{"formula": "hexagonal YH3O3", "sg": "P63/m", "case": "(0001) surface, 8.7 Å film", "xc": "HSE06 hybrid DFT", "calculated Eg^dir [eV]": 5.477}
{"formula": "trigonal LaLiCdAs₂", "sg": "No. 156", "case": "biaxially strained by +1.5% in the (0001) plane", "xc": "r2SCAN meta-GGA", "calculated Eg^dir [eV]": 1.287}
{"formula": "chalcopyrite silver gallium ditelluride", "case": "under 1 GPa", "xc": "CAM-B3LYP", "calculated Eg^dir [eV]": 3.538, "measured": "AgGaTe2 (chalcopyrite, I-42d) at ambient pressure: band gap 1.32 eV (300 K)"}
{"formula": "rhombohedral zinc monosulfide", "sg": "No. 160", "case": "in the unit cell of ZnSe", "xc": "r2SCAN meta-GGA", "calculated Eg^dir [eV]": 2.056, "measured": "unstrained ZnS (zinc blende, F-43m): band gap 3.7 eV"}
{"formula": "trigonal ScInN₂", "sg": "No. 156", "xc": "DFT (PBEsol)", "calculated Eg^dir [eV]": 1.445}
{"formula": "triclinic Sb₄Ta₂O₁₁", "sg": "No. 2", "case": "+3% (001) biaxial strain, out-of-plane dimension fixed", "xc": "r2SCANh", "calculated Eg^dir [eV]": 3.800}
{"formula": "Ba2CuAgCd2S5", "sg": "Cm", "case": "+2.25% biaxial strain in the (001) plane", "xc": "GW (G₀W₀@r2SCAN)", "calculated Eg^dir [eV]": 1.760}
{"formula": "rhombohedral dibismuth tritelluride", "sg": "No. 167", "xc": "HSE06 hybrid DFT", "calculated Eg^dir [eV]": 1.114, "measured": "Bi2Te3 (R-3m): smallest direct gap 0.18 eV"}
{"formula": "Sc2BiSbS6", "sg": "Cm", "case": "on the lattice of Sc2BiSbSe6", "xc": "HSE06+D3(BJ)", "calculated Eg^dir [eV]": 2.001, "hole conductivity effective mass (directional harmonic mean) [m₀]": 0.776}
{"formula": "trigonal La₂CN₂O₂", "sg": "No. 164", "xc": "MS0", "calculated Eg^dir [eV]": 4.293}
{"formula": "hexagonal aluminum(III) oxide", "sg": "No. 194", "case": "in the unit cell of Ga₂O₃", "xc": "HSE06 hybrid DFT", "calculated Eg^dir [eV]": 5.035, "measured": "unstrained Al2O3 (α, R-3c): band gap 8.8 eV (direct)"}
{"formula": "tetragonal Sr₂OTe", "sg": "No. 129", "xc": "evGW@r2SCAN", "calculated Eg^dir [eV]": 3.620}